{"compound": "Ba3CaP2Cl2", "space_group": "Cm, No. 8", "method": "derived from diffusion Monte Carlo on cohesion (with LDA's fixed nodes) and from the RPA on formation and cohesion (on r2SCAN's orbitals)", "RPA underestimation of the cohesive energy [eV atom⁻¹]": 0.20}
{"compound": "monoclinic Li3BN2", "method": "derived from diffusion Monte Carlo on cohesion (with LDA's fixed nodes) and from the RPA on formation and cohesion (on r2SCAN's orbitals)", "RPA underestimation of the cohesive energy [eV atom⁻¹]": 0.21}